Calculated properties

We ran HSE06 on orthorhombic Fr-Rb-Ag compound Fr$_3$RbAg$_4$ [Pmmm] and found that its unit-cell volume is 380.3 Å³ and its number of formula units Z is 1.
We ran revPBE on hexagonal Ca-Mg-Sc compound CaMg$_4$Sc [P-6m2] and found that its unit-cell volume is 316.2 Å³ and its number of formula units Z is 2.
When trigonal Zr-Nb-Ga compound Zr$_7$NbGa$_4$ [P-3m1] is calculated with PBEsol, the unit-cell volume (Z = 1) is 227.4 Å³.
We ran PET-OMAD-S (machine-learned potential) on rhombohedral Zn$_3$La$_3$Si$_2$Ge [R32] and found that its unit-cell volume (hexagonal axes) is 590.3 Å³ and its number of atoms in the cell is 27.
When Y3Tl3ZrTe8 [R-3m] is calculated with r²SCAN, the unit-cell volume (hexagonal axes) is 1628 Å³ and the number of formula units Z is 3.
We ran HSE06 on rhombohedral KNCO [R3m] and found that its unit-cell volume (hexagonal axes, 12 atoms) is 244.8 Å³.
When tetragonal magnesium silver hafnium selenide MgAg$_2$HfSe$_4$ [I-4] is calculated with r²SCAN, the unit-cell volume is 436.2 Å³ and the number of atoms in the cell is 16.
When Hg3(HF2)F [C2/m] is calculated with r²SCAN+D4, the unit-cell volume (14 atoms) is 230.4 Å³.
When trigonal Sb$_4$As$_2$Te$_3$ [P3m1] is calculated with r²SCAN+rVV10, the unit-cell volume (Z = 1) is 260.6 Å³.
When Li3NHBr [R3m] is calculated with r²SCAN, the unit-cell volume (hexagonal axes, 18 atoms) is 220.3 Å³.
When monoclinic iron titanium niobium oxide Fe$_3$Ti$_2$Nb$_2$O$_{12}$ [C2/m] is calculated with PBE, the unit-cell volume (38 atoms) is 430.2 Å³ and the volume per atom is 11.32 Å³.
We ran PBE on tetragonal praseodymium magnesium germanide Pr$_2$MgGe$_2$ [P4/mbm] and found that its unit-cell volume (10 atoms) is 251.9 Å³.
We ran PBE on Zr2BTe [P63/mmc] and found that its unit-cell volume (Z = 2) is 154.7 Å³.
When hexagonal KCs$_6$O$_2$Br [P-6m2] is calculated with r²SCAN, the unit-cell volume is 503.2 Å³ and the number of formula units Z is 1.
We ran rVV10 on hexagonal HgSnSeTe [P6$_3$mc] and found that its unit-cell volume (Z = 2) is 278.5 Å³.
When tetragonal cesium lead tin chloride Cs$_2$PbSnCl$_6$ [P4/mmm] is calculated with PBE, the unit-cell volume is 368.2 Å³ and the number of atoms in the cell is 10.
When rhombohedral indium gallium phosphide InGa$_2$P$_3$ [R3] is calculated with PET-MAD-S 1.6 (machine-learned potential), the unit-cell volume (hexagonal axes, 36 atoms) is 791.9 Å³.
When Sc4PdAu3Ag4 [Imm2] is calculated with SevenNet-l3i5 (machine-learned potential), the unit-cell volume (Z = 2) is 448.9 Å³.
We ran LDA on orthorhombic NiCoGeSi [Pmn2$_1$] and found that its unit-cell volume is 95.75 Å³ and its number of atoms in the cell is 8.
When Fe2CoPd [Cmcm] is calculated with PET-OMat-S (machine-learned potential), the unit-cell volume is 204.2 Å³ and the number of formula units Z is 4.
When orthorhombic iron cobalt boride FeCoB$_2$ [Pmn2$_1$] is calculated with PBEsol, the unit-cell volume (Z = 2) is 61.09 Å³ and the volume per atom is 7.637 Å³.
We ran PBE+D3 on InAlAsBi [P3m1] and found that its unit-cell volume is 121.1 Å³, its number of atoms in the cell is 4 and its volume per atom is 30.27 Å³.
We ran SCAN+rVV10 on hexagonal Hf-Al compound Hf$_2$Al [P6$_3$/mmc] and found that its unit-cell volume (Z = 2) is 115.0 Å³ and its volume per atom is 19.16 Å³.
We ran PET-OMat-S (machine-learned potential) on orthorhombic lutetium bismuth selenide Lu$_5$BiSe$_4$ [Immm] and found that its unit-cell volume is 479.3 Å³ and its number of formula units Z is 2.